DFT results

[r2SCAN meta-GGA] LaRhCuGaSn in #129: electric field gradient (EFG) V_zz at lanthanum nuclei = 0.60 ×10²¹ V/m², EFG asymmetry (La) = 0.00, La quadrupolar coupling magnitude = 2.99 MHz, highest NQR transition frequency for La = 0.640 MHz, electric field gradient (EFG) V_zz at rhodium nuclei = -3.40 ×10²¹ V/m², EFG asymmetry (Rh) = 0.00
[r2SCAN meta-GGA] Sr3ZnIn in Cmcm: phonon-limited resistivity at 300 K along the most conductive direction (r2SCAN, with any spin-orbit correction) = 61.49 uOhm cm
[DFT (PBEsol)] Ag2PdSnF8 in #2: theoretical VBM–CBM gap = 0.86 eV
[HSE06 hybrid DFT] TaNb3(PO4)6 in #146: theoretical VBM–CBM gap = 0.78 eV
[rVV10] BaBi2O4 in #166: formation energy = -1.81 eV atom⁻¹
[DFT (PBEsol)] Fe2BC3 in #42: minimum optical phonon frequency ω_min at the Γ point (imaginary modes negative) = 105.9 cm^-1
[r2SCAN meta-GGA] Rb3Ca(PO4)2 in #12: electron effective mass m_n* (density of states) = 1.4 m0, effective density of states in the conduction band at 300 K = 4e+19 per cm³, hole eff. mass = 4.3 m0, DOS effective mass m*_DOS (holes) = 7.4 m0, hole effective density of states (Nv) at 300 K = 5.1e+20 per cm³, ΔE to next VB (same spin) = 0.02 eV
[r²SCAN+U shifted to the HSE06 gap] Mg2V(PO4)(P2O7) in #14: absorption threshold for vertical transitions at α = 1 μm⁻¹ = 3.54 eV, theoretical onset energy in excess of the band gap E_g = 0.17 eV, absorption threshold for vertical transitions at α = 10 μm⁻¹ = 4.95 eV, optical absorption coefficient for vertical transitions at a wavelength of 589 nm = 0.00 per μm, ideal solar conversion efficiency of a 0.5 micron thick PV cell without phonon-assisted absorption = 0.6 %
[r²SCAN+rVV10] C15H11AgCl3N5O3 in #2: ΔE_hull = 462 meV atom⁻¹, E_coh per atom = 4.78 eV atom⁻¹, density ρ = 2.06 g/cc
[r2SCAN meta-GGA] ordered Sn0.75Ge0.25 in #115: G = 29.2 GPa, modulus of elasticity = 73 GPa
[r2SCAN meta-GGA] LaAuAl4Ge2 in #166: volume = 20.8 Å³/atom
[r²SCAN+rVV10] Cs3SnCl7 in #127: band center ε_3p − E_VBM of occupied Cl states = -1.71 eV
[r2SCAN meta-GGA] DyAsSe in #62: G = 54.3 GPa, modulus of elasticity = 133 GPa, Poisson's ratio = 0.23, density ρ = 7.88 g/cc, bulk modulus of elasticity = 81.3 GPa, universal elastic anisotropy index = 0.38
[r2SCAN meta-GGA] TiNbPd4 in #47: avg. Im ε_inter for λ from 800 to 2500 nm = 30
[r2SCAN meta-GGA] ZrH2Te in #160: theoretical minimum direct energy gap = 0.87 eV, theoretical E_g^SOC = 0.34 eV
[r2SCAN meta-GGA] La2Zn2Si3 in #63: imaginary part of the interband dielectric function at 0.5 eV = 80, imaginary part of the interband dielectric function at 0.75 eV = 66, imaginary part of the interband dielectric function at 1 eV = 47, imaginary part of the interband dielectric function at 1.25 eV = 33, imaginary part of the interband dielectric function at 1.5 eV = 24, imaginary part of the interband dielectric function at 2 eV = 18
[r²SCAN+U+rVV10 shifted to the HSE06 gap] ZnMn3O10 in #1: absorption threshold for vertical transitions at α = 10 μm⁻¹ = 4.11 eV, optical absorption coefficient for vertical transitions at a wavelength of 589 nm = 0.00 per μm
[vdW-DF3-opt2] rock-salt TiC: cell length a = 4.312 Å; vs measured: a = 4.32 Å
[HSE06 hybrid DFT] La3AcO4Cl4 in #25: theoretical VBM–CBM gap = 5.73 eV
[r2SCAN meta-GGA] Zr3VCo8 in #160: ρλ along the worst axis = 15.1 ×10⁻¹⁶ Ω m², charge-current spin polarization P_j = 10 %
[SevenNet-l3i5 (machine-learned potential)] GaAl3As3Sb in Cm, -1.5% biaxial strain in the (100) plane, other dimensions held: E_strain = 5.212 meV atom⁻¹, average in-plane stress (tensile positive) = -2.281 GPa
[HSE06 hybrid DFT] Cd3SeS2 in #43, S-on-Cd antisite defect, Wyckoff position 16b at (0.01, 0.08, 0.5): (2+/+) CTL above the VBM = 0.28 eV, (2+/+) CTL below the CBM = 1.61 eV, (+/0) CTL above the VBM = 0.55 eV, (+/0) CTL below the CBM = 1.35 eV, (0/−) CTL above the VBM = 1.61 eV, (0/−) CTL below the CBM = 0.28 eV
[r2SCAN meta-GGA] Fe3Co in #12: electric field gradient (EFG) V_zz at cobalt nuclei = -1.16 ×10²¹ V/m², EFG asymmetry (Co) = 0.45, Co quadrupolar coupling magnitude = 11.8 MHz, highest NQR transition frequency for Co = 2.47 MHz
[r2SCAN meta-GGA] Hf2Au2Al in Cmmm: unscreened plasma frequency = 4.30 eV, root-mean-square Fermi velocity = 4.75 ×10⁵ m/s, figure of merit ρ_0λ = 13.6 ×10⁻¹⁶ Ω m², lowest Drude plasma frequency = 3.16 eV, highest plasma frequency ω_p in any direction = 5.50 eV, resistivity–mean free path product along the best axis = 9.02 ×10⁻¹⁶ Ω m²
[HSE06 hybrid DFT] Rb2LaGaO4 in I-4: theoretical minimum direct energy gap = 4.65 eV, theoretical E_g^SOC = 4.47 eV
[r²SCAN+U] CaCrO2Br in #12: ΔE to next VB (same spin) = 0.15 eV
[r2SCAN meta-GGA] Pd3CuAl2 in #123: formation energy = -0.71 eV atom⁻¹
[optB88-vdW] CoPt3 in #166, (11-20) face, 6.8 Å slab (remark: doubtful: it includes the strain energy of another functional's geometry): surface energy σ = 2.31 J/m²
[r²SCAN+rVV10] ZrS2/PdSe2 vdW heterojunction: interlayer binding energy per unit area = 14.1 meV/Å^2, interlayer distance d = 3.21 Å, interfacial dipole = 0.142 eV
[r2SCAN meta-GGA] BaAuZn2Ge in I4mm: theoretical VBM–CBM gap = 0.00 eV
[r2SCAN meta-GGA] RaTi(AsO4)2 in #12: electron effective mass m_n* (density of states) = 2.7 m0, effective density of states in the conduction band at 300 K = 1.1e+20 per cm³, energy separation to the next conduction band = 0.40 eV, hole eff. mass = 2.7 m0, DOS effective mass m*_DOS (holes) = 6.8 m0, hole effective density of states (Nv) at 300 K = 4.5e+20 per cm³
[r2SCAN meta-GGA] CaPt3Ga2 in #191, (20-21) face, top layer Ga, then 3 Pt: E_vac − E_F = 4.68 eV